{"formula": "MnFe4Pd2Ni", "sg": "P4/mmm", "xc": "PBEsol", "cell volume V [Å³]": 98.88, "number of atoms in the cell": 8}
{"formula": "Ni3Si", "sg": "Pm-3m", "xc": "MACE-MPA-0 (machine-learned potential)", "cell volume (Z = 1) [Å³]": 43.08}
{"formula": "AlO₃Pb", "sg": "P-31m, No. 162", "xc": "MS-PBEl", "unit-cell volume (10 atoms) [Å³]": 153.2}
{"formula": "calcite-type InBO3", "sg": "R-3c", "xc": "PET-MAD-S 1.6 (machine-learned potential)", "volume of the conventional unit cell (hexagonal axes) [Å³]": 314.7, "number of formula units Z": 6}
{"formula": "CuSe", "sg": "F-43m", "xc": "LDA", "unit-cell volume [Å³]": 155.7, "number of atoms in the cell": 8, "volume per atom [Å³]": 19.47}
{"formula": "Al₂AsSb", "sg": "P-4m2, No. 115", "xc": "r2SCAN+rVV10", "conventional cell volume [Å³]": 206.5, "number of formula units Z": 2}
{"formula": "Sc2ZrS5", "sg": "C2/m", "xc": "r2SCAN", "unit cell volume [Å³]": 362.1, "number of atoms in the cell": 16}
{"formula": "CdMgSSe", "sg": "P4/mmm, No. 123", "xc": "revTPSS", "volume of the unit cell (4 atoms) [Å³]": 82.45}
{"formula": "Ca3SiO4Cl2", "sg": "P21/c", "xc": "r2SCAN", "cell volume V (Z = 4) [Å³]": 688.0}
{"formula": "AlCu₂O₄Sc", "sg": "C2/m, No. 12", "xc": "LDA", "unit cell volume [Å³]": 175.3, "number of formula units Z": 2, "volume per atom [Å³]": 10.96}
{"formula": "FeMnO₄V", "sg": "P4₁22, No. 91", "xc": "r2SCAN+U", "unit cell volume (28 atoms) [Å³]": 306.9}
{"formula": "SnGe4Te4Se", "sg": "R3m", "xc": "r2SCAN+rVV10", "cell volume (hexagonal axes) [Å³]": 817.5, "number of formula units Z": 3}